Formula, Symmetry, Functional, Result
rubidium lithium aluminum fluoride Rb2LiAlF6, Fm-3m, N12, "min. optical phonon freq. at Γ (imag. as negative) 115.4 cm⁻¹; relative permittivity εr (electronic contribution, averaged over directions) 2.088; long-wavelength refractive index n∞ averaged over polarisation directions 1.445; extraordinary minus ordinary refractive index 0.000"
manganese tin carbide Mn3SnC, Pm-3m, r2SCAN, bulk modulus K 94 GPa